{"formula": "Hf3N4", "sg": "R-3m", "lab value": "Hf3N4 (cubic Th3P4 type, I-43d): bulk modulus = 250 GPa (approximate, preliminary, pressure derivative fixed at 4)", "xc": "r²SCAN", "B0 [GPa]": 225}
{"formula": "C16H18O3", "sg": "P21", "xc": "r2SCAN+rVV10", "electron density-of-states effective mass [m_e]": 4.1, "CB effective density of states at 300 K [per cm³]": 2.1e+20, "energy difference between the first and second conduction bands [eV]": 0.01, "hole effective mass mh* [m_e]": 6.4, "mh* (DOS) [m_e]": 9.7, "Nv at 300 K [per cm³]": 7.6e+20}